Compound, Space group, System, Theory, Remark, Result, experiment
Ga2RbI8, C2/m, -, r²SCAN+rVV10, -, net magnetization 0.00 μ_B/atom, -
Ni2Sr3As3, Cmcm, -, r²SCAN, -, Fermi-level density of states 0.33 per eV per atom, -
Ce2NiRu3Si4, P-4m2, -, r²SCAN, -, shear modulus 79 GPa; elastic modulus (E) 198 GPa, -
InP, F-43m, temperature: 300, "Boltzmann equation in PET-MAD, on a structure that the potential relaxed and DFT didn't", -, "coherence (tunnelling) conductivity normalised to total κL at 300 K (BTE, MLIP force constants) 0.79 %; MLIP-BTE ratio of four-phonon to total scattering for heat-conducting modes at T = 300 K 32.8 %; Λ at κ_cum/κL = 0.5 (MLP-based phonon BTE, 300 K) 563.2 nm; 300 K lattice thermal conductivity (LTC) along a from the Peierls–Boltzmann equation using a machine-learned potential 67.03 W/(m·K); lattice thermal conductivity along the b axis at 300 K from the Boltzmann transport equation with a machine-learning potential 67.03 W/(m·K); c-axis phonon thermal conductivity κph at T = 300 K (Boltzmann transport equation, MLFF) 67.03 W/(m·K)", "thermal conductivity 0.7 W/(cm K) (zincblende, 300 K), thermal conductivity 0.68 W/(cm K) (300 K, n-type)"
Zn8Pd4Sr, I4/mmm, -, r²SCAN, -, Sr-site Vzz 4.70 ×10²¹ V/m²; Sr-site field-gradient asymmetry parameter 0.00; size of the Sr NMR quadrupolar coupling CQ 34.6 MHz; Sr NQR frequency ν_NQR (highest line) 5.77 MHz; Pd-site Vzz -7.91 ×10²¹ V/m²; Pd-site field-gradient asymmetry parameter 0.31, -
orthorhombic IrSi (011) deposited on tetragonal AgYTe2 (101), -, -, r²SCAN+rVV10, -, shortest film–substrate distance 2.48 Å; interface dipole potential step ΔV -0.09 eV, -
Sc2Mn2O7, Fd-3m, "Cd substituting for Sc, 1 in 8", TM, -, total spin magnetic moment of the cell 23 Bohr magnetons; largest single-site spin moment (m_max) 2.777 Bohr magnetons, -
YLaO3, R-3, -, HSE06+BSE, doubtful, exciton binding energy (lowest direct state) 0.638 eV; lowest bright exciton energy 5.237 eV; real part of the complex refractive index at 589 nm with excitonic effects 2.083, -
RhAgLiF6, P-31c, -, r²SCAN, -, Fermi-level density of states 0.38 per eV per atom, -
VW3P6O24, P1, -, r²SCAN+U, -, shear modulus 39.8 GPa; elastic modulus (E) 97.8 GPa; ν 0.23; ρ_calc 4.17 g/cm³; bulk modulus −V(∂P/∂V) 59.7 GPa; A^U 1.5, -
C-type RhP3O9, -, -, HSE, -, calculated electronic band gap 4.09 eV, -
Np3TlCs3Se8, R-3m, -, r²SCAN+rVV10, -, energy above the hull (EAH) 39 meV atom⁻¹; cohesion energy 4.22 eV/atom; ρ_calc 6.17 g/cm³; SOC-corrected formation energy -1.457 eV/atom, -
Ag4PdMg5, P4/mmm, -, r²SCAN, -, calculated electronic band gap 0.00 eV, -
Zn3Ca5, I4/mcm, single manganese impurity atom, r²SCAN, it replaces Zn, solution enthalpy at the solid solubility limit 0.58 eV; volume change 8.1 Å³ per solute atom; impurity moment μ_imp -4.7 Bohr magnetons, -
amorphous SnInSiGaOx (Sn:In:Si:Ga = 56:20:15:9), -, -, r²SCAN+rVV10, a learned potential made the glass, mean Born effective charge (BEC) on gallium atoms 3.06 e; mean Born effective charge (BEC) on indium atoms 3.37 e; mean Born effective charge (BEC) on oxygen atoms -2.02 e; mean Born effective charge (BEC) on silicon atoms 3.39 e; mean Born effective charge (BEC) on tin atoms 4.05 e, -
La8O8Te3S, P4/mmm, -, GGA-PBEsol, doubtful, hole effective mass mh* harmonically averaged over directions 0.565 mₑ, -
InNb2Ta, Cmmm, -, r²SCAN, -, bulk modulus B 157 GPa, -
CdGeN2, Pna2_1, -, HSE, -, calculated direct band gap 2.26 eV; calculated fundamental gap including spin–orbit effects 2.26 eV, -
ZnCuSc2, P4/mmm, -, r²SCAN, -, reflectivity (450 nm) 41 %; reflectivity (550 nm) 40 %; reflectivity (633 nm) 44 %; reflectivity (650 nm) 45 %, -
CrFeCuO4, P4_122, -, r²SCAN+U, -, "mh* (ab plane) 6.6 mₑ; m*h,∥c 4.5 mₑ", -
Hf6ZnSn2, P-62m, -, MS1, -, density of states N(E) averaged over approximately EF ± 0.2 eV 0.793 states/eV per atom, -
YO2, C2/m, "(010) surface, 7.4 Å film", HSE, -, calculated smallest direct gap 3.958 eV, -
Cr2Zr2CN3, Imm2, treated as non-magnetic, TM, -, density of states N(E) averaged over approximately EF ± 0.4 eV 0.558 states/eV per atom, -
InBa3Se4Cl, I4/mcm, -, r²SCAN+rVV10, -, In-site Vzz -4.13 ×10²¹ V/m²; In-site field-gradient asymmetry parameter 0.00; size of the In NMR quadrupolar coupling CQ 77.1 MHz; In NQR frequency ν_NQR (highest line) 12.9 MHz; Se-site Vzz 16.8 ×10²¹ V/m²; Se-site field-gradient asymmetry parameter 0.06, -